First-principles data

MoS in C2/m; r2SCAN+rVV10; total magnetic moment: 0.00 μB per formula unit
Zn<sub>3</sub>CuO<sub>4</sub> in Amm2; PBE (remark: another spin order may be lower); magnetic moment per formula unit: 0.97 μB
TiSe<sub>3</sub> in P2<sub>1</sub>/m; r2SCAN+rVV10; net moment: 0.00 μB/formula unit
InGaAl5Sb5As2 in P1; r2SCAN; net moment per formula unit: 0.00 μB
BiCaSe<sub>2</sub>F in P4/nmm; HSE06+D3; net magnetisation: 0.00 μB per formula unit
Bi<sub>2</sub>In<sub>2</sub>Pd<sub>3</sub>Co<sub>3</sub> in Pmm2; r2SCAN (remark: another spin order may be lower); net moment: 3.14 μB/formula unit
Ni<sub>4</sub>PtCoMn<sub>6</sub> in Amm2; PBEsol (remark: another spin order may be lower); magnetic moment: 26.30 μB per formula unit
IrTa in Pmma; r2SCAN+rVV10; total spin moment: 0.00 μB/formula unit